Simulation summary

[HSE06] B1 cadmium oxide: unit cell volume = 105.3 Å³, number of formula units Z = 4
[HSE06] TaGe2 (tantalum digermanide) in No. 139: volume of the unit cell = 96.12 Å³, number of atoms in the cell = 6
[HSE06] CaCuSb in No. 194: unit cell volume = 141.8 Å³, number of atoms in the cell = 6
[rVV10] V2Pt3Se5Te5 in No. 8: cell volume (30 atoms) = 725.5 Å³
[PBEsol] Lu2InGaN4 in Amm2: cell volume V = 238.1 Å³, number of formula units Z = 2, volume per atom = 14.88 Å³
[PBE] hexagonal diamond Sn in P63/mmc: volume of the unit cell (4 atoms) = 146.9 Å³
[r²SCAN+rVV10] BiAlSnO6 in No. 102: unit cell volume (Z = 2) = 205.0 Å³, volume per atom = 11.39 Å³
[r²SCAN] Ca4H3F5 in No. 215: unit cell volume = 161.0 Å³, number of atoms in the cell = 12, volume per atom = 13.42 Å³
[TPSS] 4H diamond (carbon): cell volume V (8 atoms) = 45.57 Å³
[PBEsol] HNiOCl in P63mc: unit-cell volume (Z = 2) = 94.98 Å³, volume per atom = 11.87 Å³
[MACE-MPA-0 (machine-learned potential)] Hf4C3O in No. 65: unit cell volume = 196.2 Å³, number of atoms in the cell = 16
[r²SCAN] SrCaO2 in R-3m: volume of the unit cell (hexagonal axes) = 185.2 Å³, number of formula units Z = 3, volume per atom = 15.43 Å³